Compound  Space group  Case  Theory  Remark  Result
C12H8CoN4  C2/c, monoclinic  -  r²SCAN+rVV10  -  number of 1s electrons per hydrogen atom in filled states 0.7; occupied H 1s band centre relative to the VBM -6.80 eV
hafnium zirconium oxide Hf3ZrO8  P-1, triclinic  -  r²SCAN  -  average on-site force constant of Hf 376 N/m; average on-site force constant of Zr 370 N/m; average on-site force constant of O 227 N/m
TaGeP  P4/nmm, tetragonal  -  HSE03  -  bulk elastic modulus 176 GPa
Heusler AlPd2Zr  Fm-3m, cubic  -  r²SCAN  -  density of states within about 0.2 eV of the Fermi energy 0.651 states/eV per atom; mean Fermi speed 4.170 10⁵ m/s
MgEu9B20O41S2  P63/m, hexagonal  -  r²SCAN+D4  -  calculated E_gap 0.00 eV
Hf5Sn2C3  R-3m  -  r²SCAN  -  Hf-5d N(EF) per eV per Hf atom 0.36; Sn-5s N(EF) per eV per Sn atom 0.022; Sn-5p N(EF) per eV per Sn atom 0.20; C-2p N(EF) per eV per C atom 0.054
magnesium vanadium oxide MgVO3  Cmcm, orthorhombic  -  HSE06  without scattering by spins  κph(600 K) along a from HSE06 Boltzmann transport calculations 6.84 W/(m·K); lattice thermal conductivity along the b axis at 600 K from the Boltzmann transport equation with HSE06 5.48 W/(m·K); c-axis lattice thermal conductivity at 600 K from the Boltzmann transport equation with HSE06 7.42 W/(m·K); average isotopically pure lattice thermal conductivity at 600 K (BTE, HSE06) 6.60 W/(m·K); lattice thermal conductivity along the most conductive direction at 600 K from the Boltzmann transport equation with HSE06 7.42 W/(m·K)
SnSbAs  P3m1  -  r²SCAN+rVV10  -  worst-axis resistivity scaling figure of merit ρ0 × λ 7.20 ×10⁻¹⁶ Ω m²
iron sulfide Fe2S3  C2/m, monoclinic  -  PBEsol  -  calculated E_gap 0.00 eV
BeLi2B2O5  C2/c, monoclinic  -  r²SCAN  -  E_above_hull 33 meV per atom; cohesive energy of the solid 5.97 eV per atom; mass density 2.34 g cm⁻³
amorphous Al76Y12Zr12 oxide  -  -  r²SCAN+rVV10  a learned potential made the glass  optical relative permittivity ε_opt 3.17; ε(0) 11.2
Zn5CdS4Se2  P3m1, trigonal  -  PBEsol+D3(BJ)  -  cell volume per atom 20.5 Å3/atom
GeOSe  P21/c  -  r²SCAN+rVV10  -  average vibrational frequency of the germanium atoms 249 cm-1; average vibrational frequency of the oxygen atoms 450 cm-1; average vibrational frequency of the selenium atoms 144 cm-1
YbAu2In intermetallic  Fm-3m, cubic  -  r²SCAN  -  unscreened free-electron (Drude) plasma energy 5.42 eV; lowest plasmon energy 3.68 eV; extent of the optically clear region above the plasmon energy 0.00 eV; localised surface plasmon Q factor (−ε1/ε2) for 633 nm light 2.1; opaque-surface solar absorptance α_sol 19 %; luminous transmittance of a 10 nm thick film 36 %
Zn4P6ON12  I-43m, cubic  O vacancy, reservoirs: phases into which the host would decompose  r²SCAN with HSE06 band edges  further charges may be stable  formation energy with the Fermi level at midgap 1.67 eV
CuAu3Zn4  R-3m  -  r²SCAN  -  unscreened free-electron (Drude) plasma energy 9.02 eV; minimum principal-axis bare plasma energy ħω_p,min 8.77 eV; lowest plasmon energy 11.99 eV; localised surface plasmon Q factor (−ε1/ε2) for 633 nm light 1.7; opaque-surface solar absorptance α_sol 19 %; luminous transmittance of a 10 nm thick film 36 %
CaNiCu intermetallic  Cm, monoclinic  -  r²SCAN  -  ε2^inter(0.5 eV) 49; ε2^inter(0.75 eV) 28; ε2^inter(1 eV) 24; ε2^inter(1.25 eV) 23; ε2^inter(1.5 eV) 19; ε2^inter(2 eV) 14
Pb3SSeTe  C2/m, monoclinic  (100) facet, film 13.0 angstroms in thickness  SevenNet-0 (machine-learned potential)  -  surface formation energy 0.19 J/m²
Sr2ZnGa3Al4 intermetallic  P-4m2, tetragonal  Au at the Ga position (4-fold site), site fraction 1/12  r²SCAN+SOC  -  density of states within about 0.4 eV of the Fermi energy 0.247 states/eV per atom
CoPt3  C2/m  -  r²SCAN  -  mean imaginary part of the interband dielectric function from 800 to 2500 nm 61
Dy2Tl  Pmmn  -  r²SCAN  -  total mag. moment w/o 4f contribution 0.88 μB per formula unit; magnetisation excluding the 4f contribution 0.12 T; Fermi-level spin polarization in percent (4f moments excluded) 52
hafnium zirconium carbide Hf4ZrC4  C2/m, monoclinic  -  r²SCAN  -  shear modulus G 152 GPa; Young's modulus E 363 GPa
NbZrSiC  P-6m2, hexagonal  constrained to the ZrNbAlC lattice  r²SCAN-L  -  density of states within about 0.2 eV of the Fermi energy 0.526 states/eV per atom
barium chromium oxide Ba3CrO5  I4/mcm, tetragonal  (100) facet, terminated by Ba over 2 O  r²SCAN+U  The ionisation energy lies outside the usual range, so it may be wrong  surface formation energy 0.74 J/m²